Simulation summary

According to r²SCAN+rVV10, Ti₃TeSe₆ (space group P3̄m1, No. 164) has a maximum ρλ over the transport axes of 578 ×10⁻¹⁶ Ω m² and a transport spin polarization of 4 %.
At the DFT-r2SCAN level, Sc₇Ru₂Se₂ (space group Imm2, No. 44) shows a maximum ρλ over the transport axes of 44.7 ×10⁻¹⁶ Ω m² and a transport spin polarization of -15 %.
At the r²SCAN+rVV10 level, Ca₄Ni₃Bi₈ (space group P4̄m2, No. 115) shows a maximum ρλ over the transport axes of 96.9 ×10⁻¹⁶ Ω m².
At the DFT-r2SCAN level, Y₄Sc₃S₈ (space group C2/m, No. 12) shows a maximum ρλ over the transport axes of 19.0 ×10⁻¹⁶ Ω m².
At the DFT-r2SCAN level, HfSnAs₂ (space group P6̄m2, No. 187) shows a maximum ρλ over the transport axes of 331 ×10⁻¹⁶ Ω m².
At the DFT-r2SCAN level, Sc4As3P (space group Cmmm) shows a maximum ρλ over the transport axes of 61.0 ×10⁻¹⁶ Ω m².
At the DFT-r2SCAN level, TiNi2B4 (space group Immm) shows a maximum ρλ over the transport axes of 23.4 ×10⁻¹⁶ Ω m².
According to r²SCAN+rVV10, Au₃Sb₂Te₂ (space group P1̄, No. 2) has a maximum ρλ over the transport axes of 56.1 ×10⁻¹⁶ Ω m².
At the DFT-r2SCAN level, DyTiGe (space group P4/nmm, No. 129) shows a maximum ρλ over the transport axes of 61.9 ×10⁻¹⁶ Ω m² and a transport spin polarization of -15 %.
At the DFT-r2SCAN level, Sc₃PtGa₂Al₃ (space group P6̄2m, No. 189) shows a maximum ρλ over the transport axes of 49.2 ×10⁻¹⁶ Ω m².
At the DFT-r2SCAN level, Zr₅NbC₆ (space group C2/m, No. 12) shows a maximum ρλ over the transport axes of 19.7 ×10⁻¹⁶ Ω m².
According to DFT-r2SCAN, La₂ScSn (space group P4/mmm, No. 123) has a maximum ρλ over the transport axes of 26.7 ×10⁻¹⁶ Ω m².
According to DFT-r2SCAN, LuPtSi (space group Pnma, No. 62) has a maximum ρλ over the transport axes of 25.4 ×10⁻¹⁶ Ω m².
According to DFT-r2SCAN, YTi₂Zn₉ (space group R3̄m, No. 166) has a maximum ρλ over the transport axes of 20.5 ×10⁻¹⁶ Ω m² and a transport spin polarization of -18 %.
According to DFT-r2SCAN, Ta₅Nb₄Fe (space group P4/mmm, No. 123) has a maximum ρλ over the transport axes of 20.5 ×10⁻¹⁶ Ω m².
According to DFT-r2SCAN, BaAu₃P (space group Cmcm, No. 63) has a maximum ρλ over the transport axes of 25.6 ×10⁻¹⁶ Ω m².
According to DFT-r2SCAN, Sr₂Pt₄Ga₃P (space group P4̄m2, No. 115) has a maximum ρλ over the transport axes of 40.9 ×10⁻¹⁶ Ω m².
At the DFT-r2SCAN level, CoNi₅ (space group P4/mmm, No. 123) shows a maximum ρλ over the transport axes of 8.41 ×10⁻¹⁶ Ω m² and a transport spin polarization of 46 %.
According to DFT-r2SCAN, HfNi2Al5 (space group I4/mmm) has a maximum ρλ over the transport axes of 33.6 ×10⁻¹⁶ Ω m².
At the DFT-r2SCAN level, BaSr₂CaIn₄ (space group R3̄m, No. 166) shows a maximum ρλ over the transport axes of 21.9 ×10⁻¹⁶ Ω m².
According to DFT-r2SCAN, Ni₄Rh₃Ir₄ (space group Immm, No. 71) has a maximum ρλ over the transport axes of 21.6 ×10⁻¹⁶ Ω m².
At the DFT-r2SCAN level, Ca₂IrZnN (space group P4/mmm, No. 123) shows a maximum ρλ over the transport axes of 21.8 ×10⁻¹⁶ Ω m².
According to DFT-r2SCAN, HfZrCoSi₂ (space group C2/m, No. 12) has a maximum ρλ over the transport axes of 62.6 ×10⁻¹⁶ Ω m².
According to DFT-r2SCAN, VPd5Au2 (space group I4/mmm) has a maximum ρλ over the transport axes of 19.6 ×10⁻¹⁶ Ω m².
According to DFT-r2SCAN, AgPdPt2O6 (space group Cmmm) has a maximum ρλ over the transport axes of 44.9 ×10⁻¹⁶ Ω m² and a transport spin polarization of -46 %.
According to DFT-r2SCAN, Ta₃InC₂ (space group P6₃/mmc, No. 194) has a maximum ρλ over the transport axes of 87.5 ×10⁻¹⁶ Ω m².
At the DFT-r2SCAN level, Ba2Sr3InGa5 (space group P-6m2) shows a maximum ρλ over the transport axes of 30.5 ×10⁻¹⁶ Ω m².
According to DFT-r2SCAN, Pd₈GaGe₂ (space group C2/m, No. 12) has a maximum ρλ over the transport axes of 16.3 ×10⁻¹⁶ Ω m².
At the r²SCAN+rVV10 level, SbSe (space group P-3m1) shows a maximum ρλ over the transport axes of 988 ×10⁻¹⁶ Ω m².
At the DFT-r2SCAN level, AgTa₃S₆ (space group P6₃/mcm, No. 193) shows a maximum ρλ over the transport axes of 223 ×10⁻¹⁶ Ω m².
At the DFT-r2SCAN level, BaCuSi₂ (space group Pmmn, No. 59) shows a maximum ρλ over the transport axes of 286 ×10⁻¹⁶ Ω m².
According to DFT-r2SCAN, MgGa₈ (space group I4/mmm, No. 139) has a maximum ρλ over the transport axes of 8.07 ×10⁻¹⁶ Ω m².